First-principles data

| formula | symmetry | theory | remark | result |
|---|---|---|---|---|
| HfNb2H4 | I41/a, #88 | GGA-PBEsol | - | cell volume V (28 atoms) 262.9 Å³; volume per atom 9.390 Å³ |
| Cu6ZnGa | Fm-3m, #225 | r²SCAN | - | cell volume V (32 atoms) 384.3 Å³ |
| BaMoSiO6 | Fddd, #70 | HSE | - | cell volume V 2202 Å³; number of atoms in the cell 144; volume per atom 15.29 Å³ |
| WAl3 | Pmm2, #25 | EAM (force field) | doubtful: it relaxed to a cell whose proportions differ from the given one's by over 8% | cell volume V (Z = 1) 69.03 Å³ |